Calculated properties

We ran DFT-r2SCAN on Na2CuInF8 (space group P-1) and found that its electron effective mass at 3° from [1−10] is 4.8 m_e and its electron effective mass at 17° from [11−1] is 45 m_e. We ran r2SCAN+U on the barium nickel cobalt chloride BaNiCo2Cl8 (space group P-3, No. 147) and found that its mn* parallel to the (001) plane is 19 m_e and its effective electron mass in the c direction is 9.7 m_e.